| crystal | symmetry | system | functional | result |
|---|---|---|---|---|
| cuprous oxide | #224 | (H(i) + N(O)) complex | HSE | magnetic moment (q = 0) 0 Bohr magnetons |
| 4H-silicon carbide | - | (C(Si) + B(Si)) complex | HSE | magnetic moment (q = +1) 0 Bohr magnetons; magnetic moment (q = 0) 1 Bohr magnetons; magnetic moment (q = -1) 0 Bohr magnetons |